First-principles data

Formula & Symmetry & Case & Functional & Remark & Result \\
\hline
K$_5$CsB$_{12}$O$_{20}$Br$_2$ & Pm & (2 0 $\bar{1}$) surface & r2SCAN & - & specific surface energy 0.66 J m-2 \\
SrLiP & P6$_3$/mmc & (11$\bar{2}$0) surface, t$_{film}$ = 4.3 Å & PBEsol & - & surface ionisation energy 2.58 eV \\
MgO & - & vacancy-mediated fluorine diffusion on the oxygen sublattice, rock-salt, 1+ charge state & CCSD(T) embedded in RPA+ & At the highest saddle the closed shell isn't the lowest electronic state; this method missed its lab check & migration barrier in all three dimensions 4.38 eV \\
GaRh$_5$Ta$_4$ & Pmmm & - & r2SCAN & - & mean Bader effective charge Q$_B$ of Ta 1.16 e; mean Bader effective charge Q$_B$ of Rh -1.00 e; mean Bader effective charge Q$_B$ of Ga 0.35 e \\
Ga$_2$Pd$_6$Mg$_3$Sb & I4/mmm & - & PBEsol & - & volume per atom 16.0 Å³/atom \\
Na2CeCo3F12 & R-3m & - & r²SCAN+U shifted to the HSE06 gap & - & calculated blueshift of the absorption onset from the bandgap 0.37 eV; photon energy at which the direct absorption coefficient reaches 10 μm⁻¹ 5.43 eV; linear absorption coefficient (direct transitions, 589 nm) 0.00 per μm; photovoltaic efficiency limit of a 0.5 μm film from direct optical transitions 3.1 % \\
NOF & P2$_1$2$_1$2$_1$ & external pressure of 4.5 GPa & LDA & doubtful: the cells may differ in a second way, such as a distortion that only some of them made, so their differences needn't come from the stated change & softest optical mode frequency at q = 0 (negative if unstable) 29.03 cm^-1 \\
CaBaLi$_2$Sb$_2$ & P$\bar{3}$m1 & - & r²SCAN+SOC & - & calculated band-gap energy 0.57 eV \\